With r2SCAN meta-GGA, we obtain for Sc3O4I [No. 63] a me* of 1.80 m_e.

With vdW-DF2, we obtain for HfZr2S2Se4 [P3m1] a me* of 0.67 m_e.

Calculations on SrInBr2Cl [No. 11] with r2SCAN+rVV10 yield a me* of 1.20 m_e.

With r2SCAN meta-GGA, we obtain for Cs2AgF3 [No. 15] a me* of 0.67 m_e.

Calculations on C18H4F4N4S4 [No. 2] with r2SCAN+rVV10 yield a me* of 4.50 m_e.

Calculations on WMo2Se4S2 [No. 156] with r2SCAN+rVV10 yield a me* of 0.43 m_e.

With rVV10, we obtain for C16H14IN3Se2 [No. 1] (remark: doubtful: the cell isn't fully relaxed) a me* of 3.59 m_e.

Calculations on Cs2CaCl3F [No. 71] with r2SCAN+rVV10 yield a me* of 0.44 m_e.

Calculations on Ni2Mo3O8 [No. 186] with r2SCAN+U yield a me* of 18.00 m_e.

With rVV10, we obtain for Xe (xenon) [No. 194] a me* of 0.35 m_e.

Calculations on ordered SrTe0.25Se0.75 [No. 13] with r2SCAN+rVV10 yield a me* of 0.39 m_e.

Calculations on Pb3O4 (lead(II,IV) oxide) [No. 55] (+1% biaxial strain in the (001) plane) with optB88-vdW yield a me* of 0.52 m_e.

Calculations on CsCa(CO3)F [P-62m] with r2SCAN meta-GGA yield a me* of 0.58 m_e.

Calculations on AgSbF6 (silver hexafluoroantimonate(V)) [No. 163] with r2SCAN meta-GGA yield a me* of 0.63 m_e.

Calculations on SrCaAs2O7 [No. 2] with r2SCAN meta-GGA yield a me* of 0.50 m_e.

Calculations on BaMgAsH [No. 156] with mBEEF yield a me* of 0.43 m_e.

Calculations on Rb2YP2S7 [No. 5] with r2SCAN+rVV10 yield a me* of 1.10 m_e.

With r2SCAN meta-GGA, we obtain for K2SrCr2O8 [No. 166] a me* of 4.50 m_e.

Calculations on Fr2K2OCl2 [No. 139] with DFT (PBEsol) yield a me* of 0.34 m_e.

Calculations on PbEuI4 [No. 12] with r2SCAN+rVV10 yield a me* of 0.48 m_e.

With LAK, we obtain for Al4CO4 (aluminum tetraoxycarbide) [No. 36] a me* of 0.40 m_e.

With r2SCAN meta-GGA, we obtain for LiBrF4 [No. 82] a me* of 2.40 m_e.

With TM, we obtain for BiSc5Se6Te3 [No. 156] a me* of 1.11 m_e.

Calculations on CsRbK2MgAs2 [No. 160] with HSE06 hybrid DFT yield a me* of 0.25 m_e.

With DFT (PBEsol), we obtain for CsKCu2Cd2S4 [Cmm2] a me* of 0.37 m_e.

Calculations on ZnFe2O4 [P3m1] with r2SCAN+U yield a me* of 3.00 m_e.

Calculations on Cs3Pb2P7O21 [No. 2] with r2SCAN meta-GGA yield a me* of 3.40 m_e.

With rSCAN, we obtain for RbAgPo [No. 129] a me* of 0.09 m_e.

With r2SCAN+U, we obtain for Sr2CoRuO6 [No. 12] a me* of 2.10 m_e.

With r2SCAN+rVV10, we obtain for Rb2NaCaBr5 [No. 36] a me* of 0.40 m_e.

Calculations on BaSnS3 [No. 62] with HSE06 with spin-orbit coupling where it matters, over all directions yield a me* of 0.71 m_e.

With r2SCAN+rVV10, we obtain for C14H12N2O6Zn [C2/c] a me* of 12.00 m_e.